Calculated properties

formula & theory & remark & result \\
\hline
amorphous silicon lanthanum titanium oxide (La/(Si+La+Ti) = 0.19, Ti/(Si+La+Ti) = 0.14) & r2SCAN+rVV10 & a learned potential made the glass & mean Born charge (La) 3.97 e; mean Born charge (O) -1.85 e; mean Born charge (Si) 3.36 e; mean Born charge (Ti) 3.97 e \\
amorphous calcium silicon oxide (Si/(Ca+Si) = 0.5) & r2SCAN+rVV10 & a learned potential made the glass & mean Born charge (Ca) 2.35 e; mean Born charge (O) -1.79 e; mean Born charge (Si) 3.01 e \\
amorphous Ge29S71 & r2SCAN+rVV10 & a learned potential made the glass & mean Born charge (Ge) 2.44 e; mean Born charge (S) -1.00 e \\
amorphous Zn48Ge30Ga12W10 oxide & r2SCAN+rVV10 & a learned potential made the glass & mean Born charge (Ga) 2.94 e; mean Born charge (Ge) 3.37 e; mean Born charge (O) -1.88 e; mean Born charge (W) 4.96 e; mean Born charge (Zn) 2.22 e \\
amorphous Ti62Nb23La10Zr5 oxide & r2SCAN+rVV10 & a learned potential made the glass & mean Born charge (La) 4.62 e; mean Born charge (Nb) 6.19 e; mean Born charge (O) -2.61 e; mean Born charge (Ti) 5.17 e; mean Born charge (Zr) 5.42 e \\
a-(In₀.₇Ga₀.₃)₂O₃ & r2SCAN+rVV10 & a learned potential made the glass & mean Born charge (Ga) 2.95 e; mean Born charge (In) 3.24 e; mean Born charge (O) -2.10 e \\
amorphous zirconium yttrium oxide (Y/(Zr+Y) = 0.36) & r2SCAN+rVV10 & a learned potential made the glass & mean Born charge (O) -2.54 e; mean Born charge (Y) 3.90 e; mean Born charge (Zr) 5.06 e \\
an amorphous solid of 70.0% TeO2, 19.0% WO3, 7.0% Na2O, 4.0% Nb2O5 by moles & r2SCAN+rVV10 & a learned potential made the glass & mean Born charge (Na) 1.22 e; mean Born charge (Nb) 6.07 e; mean Born charge (O) -2.14 e; mean Born charge (Te) 4.35 e; mean Born charge (W) 5.65 e \\
a-Si₀.₅₀₅N₀.₄₉₅:H (5 at.% H, 2.860 g/cc) & r2SCAN+rVV10 & a learned potential made the glass & mean Born charge (H) -0.50 e; mean Born charge (N) -2.73 e; mean Born charge (Si) 2.72 e \\
amorphous Zr61Al39 oxide & r2SCAN+rVV10 & a learned potential made the glass & mean Born charge (Al) 3.01 e; mean Born charge (O) -2.33 e; mean Born charge (Zr) 4.99 e \\
amorphous Hf90Al10 oxynitride with 14% N & r2SCAN+rVV10 & a learned potential made the glass & mean Born charge (Al) 2.93 e; mean Born charge (Hf) 4.90 e; mean Born charge (N) -3.04 e; mean Born charge (O) -2.50 e \\
an amorphous solid of 20.3% PbO, 5.2% Bi2O3, 4.9% Al2O3, 69.6% SiO2 by moles & r2SCAN+rVV10 & a learned potential made the glass & mean Born charge (Al) 2.79 e; mean Born charge (Bi) 3.43 e; mean Born charge (O) -1.83 e; mean Born charge (Pb) 2.74 e; mean Born charge (Si) 3.29 e \\
amorphous titanium lanthanum aluminum oxide (La/(Ti+La+Al) = 0.36, Al/(Ti+La+Al) = 0.12) & r2SCAN+rVV10 & a learned potential made the glass & mean Born charge (Al) 3.00 e; mean Born charge (La) 4.33 e; mean Born charge (O) -2.45 e; mean Born charge (Ti) 4.58 e \\